First-principles data

La3Al2O7 (I4/mmm) | DFT (r2SCAN) | calculated band gap: 0.00 eV
Zn-Cu compound Zn5Cu (P4/mmm) | hybrid DFT (HSE06) | calculated band gap: 0.00 eV
cesium iron sulfide Cs4Fe2S5 (P-1) | hybrid DFT (HSE06) | calculated band gap: 2.54 eV
AlSe (aluminum monoselenide) (R3m) | hybrid DFT (HSE06) | calculated band gap: 2.09 eV